compound	symmetry	theory	result
WCu2Se4	I-42m	r2SCAN+rVV10	field gradient Vzz (Se) -7.59 ×10²¹ V/m²; field gradient's asymmetry (Se) 0.87
Tl5S2Br	I4/mcm	r2SCAN+rVV10	field gradient Vzz (S) 1.80 ×10²¹ V/m²; field gradient's asymmetry (S) 0.16; quadrupole coupling size (S) 3.03 MHz; highest NQR line (S) 1.52 MHz; field gradient Vzz (Br) 4.65 ×10²¹ V/m²; field gradient's asymmetry (Br) 0.00
AlGaFe3	R-3m	r²SCAN	field gradient Vzz (Fe) -4.32 ×10²¹ V/m²; field gradient's asymmetry (Fe) 0.32; field gradient Vzz (Ga) -13.9 ×10²¹ V/m²; field gradient's asymmetry (Ga) 0.00; quadrupole coupling size (Ga) 57.5 MHz; highest NQR line (Ga) 28.7 MHz
Ni2RhIr	Pmm2	r²SCAN	field gradient Vzz (Rh) 0.95 ×10²¹ V/m²
CrSr5N5	C2/m	r²SCAN	field gradient Vzz (Cr) 0.59 ×10²¹ V/m²; field gradient's asymmetry (Cr) 0.12; quadrupole coupling size (Cr) 2.14 MHz; highest NQR line (Cr) 1.07 MHz
Al6Zn3La2	P-62m	r²SCAN	field gradient Vzz (La) -2.06 ×10²¹ V/m²; field gradient's asymmetry (La) 0.00; quadrupole coupling size (La) 10.3 MHz; highest NQR line (La) 2.20 MHz; field gradient Vzz (Zn) 0.54 ×10²¹ V/m²; field gradient's asymmetry (Zn) 0.78
Ga2Pd5Yb	I4/mmm	r²SCAN	field gradient Vzz (Ga) -3.79 ×10²¹ V/m²; field gradient's asymmetry (Ga) 0.00; quadrupole coupling size (Ga) 15.7 MHz; highest NQR line (Ga) 7.84 MHz
orthorhombic PbSrO3	-	r²SCAN	field gradient Vzz (Sr) -5.45 ×10²¹ V/m²; field gradient's asymmetry (Sr) 0.01; quadrupole coupling size (Sr) 40.2 MHz; highest NQR line (Sr) 6.70 MHz; field gradient Vzz (Pb) -3.32 ×10²¹ V/m²; field gradient's asymmetry (Pb) 0.95